Computed values

r2SCAN+U with independent particles and r2SCAN+U's gap run on NbMoO4 in P2_12_12_1, No. 19, gap: own, wavelength: 589, thickness: 30 finished: absorption coefficient at 589 nm = 9.47 per μm, limiting solar efficiency of a film 30 nm thick = 12.2 %, electronic permittivity by independent particles = 6.65